First-principles data

SrAlSi$_{2}$ (#164) by SevenNet-l3i5 (machine-learned potential) → elastic constant C44 24.60 GPa, Poisson's ratio (Hill average) 0.342, longitudinal speed of sound in a polycrystal 5.371 km/s, transverse speed of sound in a polycrystal 2.630 km/s, elastic Debye temperature 309.0 K
Cs$_{3}$CdI$_{5}$ (#62) by r²SCAN+rVV10 → electron density of states mass 0.50 m_e, effective density of conduction states at 300 K 8.9e+18 per cm³, distance to the next conduction band 0.22 eV, hole mass 3.2 m_e, hole density of states mass 3.1 m_e, effective density of valence states at 300 K 1.3e+20 per cm³
trigonal Ge$_{2}$Sb$_{2}$Te$_{5}$ by r²SCAN + spin-orbit coupling (remark: The undoped crystal's own electrons and holes change the coefficient by 10 μV/K or more up to 10¹⁸ per cm³ at 300 K, up to 10¹⁹ at 600 K and up to 10²⁰ at 900 K, and the second set's often at heavier doping and lower temperature too. Those values hang on the gap, and on giving electrons and holes the same relaxation time. r2SCAN usually makes a gap too narrow. HSE06 gives these bands a gap of 0.25 eV) → undoped conductivity over relaxation time (a, 600 K) 1.7 ×10¹⁸ per Ω m s
Ta2Te2Se (C2/m) by r²SCAN+rVV10 → volume 24.9 Å³ per atom
Nb$_{2}$NiSe$_{2}$S$_{4}$ (#12), T = 600 K by r²SCAN+rVV10 → median free path (heat carriers) 39 nm, median speed (heat carriers) 2.9 km/s, median lifetime (heat carriers) 11 ps
La$_{5}$Au$_{2}$Sb (#140) by r2SCAN meta-GGA → net spin moment (with spin-orbit coupling) 1.14 μB per formula unit
Ti$_{4}$MnRh$_{5}$ (#123) by r²SCAN + spin-orbit coupling → magnetic anisotropy constant -0.61 MJ/m³, magnetic anisotropy energy -0.56 meV per magnetic atom, spin magnetisation 0.40 T
Sr$_{6}$Al$_{7}$O$_{16}$F (#122), oxygen monovacancy ($\mathrm{V_{O}}$), 16e site (0.07, 0.19, 0.31) by r²SCAN with HSE06 band edges (remark: further charges may be stable) → zero phonon line (hole capture at charge 0) 4.08 eV, relaxation energy (hole capture at charge 0) 1.97 eV, emission peak if radiative (hole capture at charge 0) 2.11 eV, emission width at 300 K (hole capture at charge 0) 0.82 eV
1T-CrSe$_{2}$ by r²SCAN+rVV10 → log moment slope with log volume 0.44, hydrostatic bulk modulus 46.2 GPa
Pt5AgZn6 (Cmmm) by r2SCAN meta-GGA → formation energy -0.53 eV per atom
Mg$_{5}$CdO$_{6}$ (#164) by HSE06 hybrid DFT → computed least direct gap 3.64 eV
Ga$_{4}$B$_{2}$P$_{5}$Sb (#156) by r2SCAN meta-GGA → lattice constant a 3.712 Å, lattice constant c 18.56 Å, density 4.326 g/cm³, mean distance to the nearest neighbour 2.200 Å
RbPaF$_{6}$ (#67) by HISS → computed band gap by HISS 7.63 eV, computed excess of the least direct gap over the band gap by HISS 0.00 eV
Ba$_{4}$N$_{2}$HI (#166), +0.75% strain applied along the [0001] axis by r2SCAN meta-GGA (remark: without LO-TO splitting) → highest zone-center phonon frequency 706 cm⁻¹
Ca4P2Te (I-42d) by r²SCAN+rVV10 → field gradient Vzz (Te) 6.92 ×10²¹ V/m², field gradient's asymmetry (Te) 0.00
CsNpSeS (P-3m1) by r²SCAN+rVV10 → sizes of spin moments (with spin-orbit coupling, Np) 3.55 μB, net spin moment (with spin-orbit coupling) 3.87 μB per formula unit